[r2SCAN+U] BaCoPaO₅ [C2/c]: density-of-states mass of conduction electrons = 20 m0, electron effective density of states (Nc) at room temperature = 2.3e+21 per cm³, gap to the next-higher conduction band in the same spin channel = 0.46 eV, hole mass = 5.3 m0, density of states effective mass of holes = 10 m0, effective density of states at the valence band edge at room temperature = 8.5e+20 per cm³